Computed values

Compound & Space group & Case & Functional & Remark & Result \\
\hline
Mg$_8$In$_3$Sn$_2$ & Cmmm & - & r²SCAN & - & small-sphere absorption in water over the 400–700 nm range 8.0 μm²/μm³; small-sphere absorption in water over the 700–1350 nm range 3.5 μm²/μm³ \\
Sc$_2$IrCo & P4/mmm & 33% unlike-species pairs, P4/mmm ordering & optPBE-vdW & doubtful: it includes the strain energy of another functional's geometry & relative energy vs. the P4/mmm ordering with 67% heteroatomic pairs 5.165 meV per atom \\
CrMoSi3C5 & R3m & - & SevenNet-l3i5 (machine-learned potential) & - & B$_0$ 241 GPa \\
Sc5Zn4In & P4/mmm & - & r²SCAN & - & product of resistivity and electron mean free path along the least favourable axis 37.9 ×10⁻¹⁶ Ω m² \\
Ag$_2$VO$_2$(AsO$_4$) & P-1 & - & r²SCAN & - & volume per atom 13 Å3/atom \\
Zr$_2$PdAu & P4/mmm & - & r²SCAN & - & electric field gradient (EFG) V$_{zz}$ at zirconium nuclei 2.15 ×10²¹ V/m²; Zr quadrupolar coupling constant C$_Q$ (absolute value) 9.16 MHz; Zr NQR frequency ν$_{NQR}$ (highest line) 2.71 MHz; electric field gradient (EFG) V$_{zz}$ at palladium nuclei -1.36 ×10²¹ V/m²; η$_Q$(Pd) 0.00 \\
LiAmW2O8 & P2/c & - & r²SCAN & - & unsigned on-site spin magnetic moment (Am, w/ SOC) 5.16 μB; total spin moment (SOC included) 5.85 μB per formula unit \\
Ti$_2$FeCo$_3$GaGe (10-12) surface & P3m1 & - & r²SCAN & - & surface energy σ 1.9 J/m² \\